First-principles data

- zinc-blende indium monoarsenide: r²SCAN+rVV10 lattice contribution to the thermal conductivity along a at room temperature (Boltzmann transport, r2SCAN functional) 26.85 W/(m K), r2SCAN lattice thermal conductivity κ$_{L}$ in the b direction at room temperature from the phonon Boltzmann equation 26.85 W/(m K), κ$_{L}$ along c at room temperature (r2SCAN-BTE) 26.85 W/(m K), phonon mean free path at 50% cumulative lattice thermal conductivity at room temperature (BTE, r2SCAN) 431.0 nm, κ$_{L}$ (avg., isotopically pure, 300 K, r2SCAN-BTE) 26.91 W/(m K), four-phonon (4ph) share of scattering among the phonons responsible for heat transport at room temperature from the Peierls–Boltzmann equation in r2SCAN 24.0 %; vs experimental value: thermal conductivity 0.26 W/(cm K) (zincblende)
- AgCuPtO4 (space group Imma): r²SCAN+U distance between the nearest copper and oxygen atoms 1.95 Å, distance between the nearest platinum and oxygen atoms 2.00 Å, distance between the nearest silver and oxygen atoms 2.22 Å
- FeIr$_{2}$Ge (space group Fm$\bar{3}$m): PBEsol+DMFT largest persistent d-electron local moment in the paramagnet 2.743 μ_B, largest instantaneous d-shell moment m$_{inst}$ 2.886 μ_B
- Sr$_{2}$PtCu (space group R3m): r²SCAN+rVV10 density of electronic states at ε$_{F}$ 0.72 per eV per atom
- C$_{22}$H$_{28}$Cd$_{2}$Cl$_{2}$N$_{4}$O$_{6}$ (space group P$\bar{1}$): r²SCAN+rVV10 elastic stiffness C11 16.2 GPa, elastic stiffness C12 5.2 GPa, elastic stiffness C13 8.8 GPa, elastic stiffness C22 25.4 GPa, elastic stiffness C23 9.6 GPa, elastic stiffness C33 28.6 GPa
- HgGa$_{4}$P$_{4}$Se (space group R3m): r²SCAN+rVV10 calculated VBM–CBM gap 1.24 eV
- P4/mmm Sr$_{2}$Nb$_{5}$O$_{9}$(001)/Cmc2$_{1}$ Si$_{2}$N$_{2}$O(010) interface: r²SCAN+rVV10 (remark: this method failed a lab check: work of separation) work of separation (WoS) 2.18 J/m²
- V$_{2}$Co$_{3}$ (space group Cmcm): r2SCAN E$_{f}$ 0.01 eV atom⁻¹